DFT results

r2SCAN+rVV10 run on HfAgScS4 (Imma) finished: volume of the conventional unit cell (28 atoms) = 604.9 Å³
PET-OMat-S (machine-learned potential) run on Ga2CdMgBa (F222) finished: volume of the conventional unit cell (60 atoms) = 1559 Å³
PET-MAD-S 1.6 (machine-learned potential) run on Mo3N2 (R-3m) finished: volume of the conventional unit cell (hexagonal axes) = 168.3 Å³, number of formula units Z = 3
DFT (r2SCAN) run on RhHfGe (P-62m) finished: volume of the conventional unit cell (9 atoms) = 146.3 Å³, volume per atom = 16.25 Å³
DFT (r2SCAN) run on Al2CuTi (P4/mmm) finished: volume of the conventional unit cell = 57.77 Å³, number of formula units Z = 1, volume per atom = 14.44 Å³
r2SCAN+D3(BJ)-ATM run on BiInCsH (P3m1) finished: volume of the conventional unit cell = 132.0 Å³, number of atoms in the cell = 4
BLYP run on ZnLaAsO (R-3m) finished: volume of the conventional unit cell (hexagonal axes) = 500.6 Å³, number of atoms in the cell = 24, volume per atom = 20.86 Å³
r2SCAN+rVV10 run on Tb6FeSb2 (P-62m) finished: volume of the conventional unit cell (Z = 1) = 242.7 Å³
DFT-PBE run on Co4NiPt (P-6) finished: volume of the conventional unit cell = 70.74 Å³, number of atoms in the cell = 6
PET-OMat-S (machine-learned potential) run on CrRu (Pm-3m) finished: volume of the conventional unit cell (Z = 1) = 26.77 Å³
DFT (LDA) run on Fe2BaSe4 (I4/m) (remark: not the ground state; doubtful) finished: volume of the conventional unit cell = 296.4 Å³, number of formula units Z = 2
PET-OMat-S (machine-learned potential) run on CuRuAl2 (Fm-3m) finished: volume of the conventional unit cell (16 atoms) = 213.8 Å³, volume per atom = 13.36 Å³
DFT-PBE run on InGaAsSb (R3m) finished: volume of the conventional unit cell (hexagonal axes) = 360.8 Å³, number of formula units Z = 3, volume per atom = 30.07 Å³
HSEsol run on MgCd3Te2S2 (Fmm2) finished: volume of the conventional unit cell = 912.5 Å³, number of formula units Z = 4
rVV10 run on C2H9N4O4Bi (Cc) finished: volume of the conventional unit cell (80 atoms) = 770.6 Å³
r2SCAN+rVV10 run on PbPt5P (P4/mmm) finished: volume of the conventional unit cell (7 atoms) = 113.7 Å³
DFT (r2SCAN) run on AcLi3Sb2 (P-3m1) finished: volume of the conventional unit cell (6 atoms) = 147.6 Å³, volume per atom = 24.60 Å³
DFT-PBEsol run on Ga2ZnAsPO7 (R3) finished: volume of the conventional unit cell (hexagonal axes, 36 atoms) = 483.4 Å³
DFT-PBEsol run on Sb2CuCS2 (P3m1) finished: volume of the conventional unit cell = 109.9 Å³, number of atoms in the cell = 6
DFT-PBEsol run on SnO2 (C2) finished: volume of the conventional unit cell = 645.9 Å³, number of atoms in the cell = 24, volume per atom = 26.91 Å³
hybrid DFT (HSE06) run on AuHfTi (P-3m1) finished: volume of the conventional unit cell (6 atoms) = 109.7 Å³
r2SCAN+rVV10 run on TaSCl3 (C2/m) finished: volume of the conventional unit cell (20 atoms) = 488.8 Å³
DFT (r2SCAN) run on PbLu (Cmcm) finished: volume of the conventional unit cell (8 atoms) = 219.3 Å³
DFT (r2SCAN) run on MgLiKS2 (I-4m2) finished: volume of the conventional unit cell (10 atoms) = 221.4 Å³
hybrid DFT (HSE06) run on ZrCu4Ga (F-43m) finished: volume of the conventional unit cell = 337.2 Å³, number of atoms in the cell = 24
DFT-PBEsol run on HfMn5As4 (Cm) finished: volume of the conventional unit cell = 289.6 Å³, number of atoms in the cell = 20
DFT-PBEsol run on GaCsOTe (Pmm2) finished: volume of the conventional unit cell (Z = 1) = 115.1 Å³
PET-OMat-S (machine-learned potential) run on ReLaK2N4 (I-4) (remark: doubtful: it relaxed to a cell whose proportions differ from the given one's by over 8%) finished: volume of the conventional unit cell (Z = 2) = 339.1 Å³
DFT (LDA) run on SnCu2SrSb2 (P-3m1) finished: volume of the conventional unit cell (6 atoms) = 139.5 Å³
DFT (r2SCAN) run on AlTi2HfN (P4/mmm) finished: volume of the conventional unit cell (5 atoms) = 74.60 Å³
AFQMC run on BeTe (F-43m) finished: volume of the conventional unit cell = 178.4 Å³, number of atoms in the cell = 8
r2SCAN+rVV10 run on SnLiNaTe2 (Pnma) finished: volume of the conventional unit cell = 569.2 Å³, number of atoms in the cell = 20